DFT results

crystal & symmetry & theory & result \\
\hline
orthorhombic CuTa2O6 & Pmmm & r²SCAN & elastic constant (C11) 449 GPa; elastic constant (C12) 66.3 GPa; elastic constant (C13) 76.9 GPa; elastic constant (C22) 441 GPa; elastic constant (C23) 80.2 GPa; elastic constant (C33) 414 GPa \\
hexagonal YbCuSb & P6$_{3}$/mmc, #194 & r²SCAN & elastic constant (C11) 144 GPa; elastic constant (C12) 60.6 GPa; elastic constant (C13) 35.6 GPa; elastic constant (C33) 66.7 GPa; elastic constant (C44) 39.6 GPa \\
C22H34Co2N2O20 & P-1 & r²SCAN+rVV10 & elastic constant (C11) 25.6 GPa; elastic constant (C12) 19.6 GPa; elastic constant (C13) 23.1 GPa; elastic constant (C22) 82.7 GPa; elastic constant (C23) 27.0 GPa; elastic constant (C33) 96.1 GPa \\
monoclinic CaLaCu$_{2}$ & P2$_{1}$/m, #11 & r²SCAN & elastic constant (C44) 21.7 GPa; elastic constant (C55) 17.9 GPa; elastic constant (C66) 25.7 GPa; elastic constant (C15) 2.3 GPa; elastic constant (C25) 4.0 GPa; elastic constant (C35) 3.8 GPa \\